Calculated properties

r2SCAN meta-GGA predicts that stannite copper zinc silicon sulfide has a largest electro-optic tensor element rij of 0.85 pm/V, a largest EO figure of merit n³r of 15.1 pm/V and a maximum n³r/ε with ε along the applied field of 1.62 pm/V.
r2SCAN meta-GGA gives magnesium metavanadate in Amm2, No. 38 a largest electro-optic tensor element rij of 3.07 pm/V, a largest EO figure of merit n³r of 21.6 pm/V and a maximum n³r/ε with ε along the applied field of 1.22 pm/V.
r2SCAN and r2SCAN+rVV10 gives Zn2GeTe4 in I-42m, No. 121 a largest electro-optic tensor element rij of 8.07 pm/V, a largest EO figure of merit n³r of 238 pm/V and a maximum n³r/ε with ε along the applied field of 20.4 pm/V.
r2SCAN meta-GGA gives Ba2NdAlO5 in P2_1, No. 4 a largest electro-optic tensor element rij of 5.73 pm/V, a largest EO figure of merit n³r of 40.8 pm/V and a maximum n³r/ε with ε along the applied field of 1.31 pm/V.
r2SCAN and r2SCAN+rVV10 predicts that SbSeS5 in P1, No. 1 has a largest electro-optic tensor element rij of 15.7 pm/V, a largest EO figure of merit n³r of 228 pm/V and a maximum n³r/ε with ε along the applied field of 26.9 pm/V.
r2SCAN meta-GGA predicts that 10H-zinc sulphide has a largest electro-optic tensor element rij of 2.08 pm/V, a largest EO figure of merit n³r of 26.3 pm/V and a maximum n³r/ε with ε along the applied field of 3.07 pm/V.
r2SCAN meta-GGA gives CuBeGaSe3 in Cm, No. 8 a largest electro-optic tensor element rij of 3.14 pm/V, a largest EO figure of merit n³r of 67.3 pm/V and a maximum n³r/ε with ε along the applied field of 6.96 pm/V.
r2SCAN meta-GGA predicts that CaBiGaB2O7 in Cmm2, No. 35 has a largest electro-optic tensor element rij of 5.83 pm/V, a largest EO figure of merit n³r of 46.7 pm/V and a maximum n³r/ε with ε along the applied field of 1.74 pm/V.